Calculated properties

We ran rev-vdW-DF2 on HfTiW2Si4 [Pmm2] and found that its unit cell volume is 125.4 Å³ and its number of formula units Z is 1. When Mo2Co3Cu [P-6m2] is calculated with EAM (force field), the unit-cell volume (Z = 1) is 79.53 Å³. When Sc2Hf4Sn3N3 [C2/c] is calculated with r²SCAN, the unit cell volume is 801.1 Å³ and the number of formula units Z is 4. When TaNb2C2 [Immm] is calculated with HSE06, the unit cell volume (Z = 2) is 129.0 Å³ and the volume per atom is 12.90 Å³. We ran GGA-PBEsol on Sr2ZrSnO6 [P4/mmm] and found that its unit cell volume is 137.6 Å³ and its number of atoms in the cell is 10. When Sn4B2O11 [P2] is calculated with r²SCAN, the unit cell volume is 194.8 Å³ and the number of atoms in the cell is 17. When MgBeSi2Sb4 [I-4] is calculated with r²SCAN, the unit-cell volume (Z = 2) is 437.6 Å³. We ran rev-vdW-DF2 on MgCuSn2H6 [Amm2] and found that its volume of the unit cell (20 atoms) is 273.2 Å³.